First-principles data

Crystal; Symmetry; Theory; Mn NQCC (absolute value) [MHz]; Highest NQR transition frequency for Mn [MHz]
ZrMn6Ge6; P6/mmm; DFT-r2SCAN; 38.1; 11.1